According to r2SCAN+rVV10, CdHg4Se4Te (Imm2, #44) has a volume of 30.0 Å³ per atom. At the r2SCAN+rVV10 level, Ca2LaZn2Si2 (R-3m) shows an elastic constant (C11) of 137 GPa, an elastic constant (C12) of 24.0 GPa, an elastic constant (C13) of 16.8 GPa, an elastic constant (C33) of 65.4 GPa, an elastic constant (C44) of 14.7 GPa and an elastic constant (C14) of 4.6 GPa.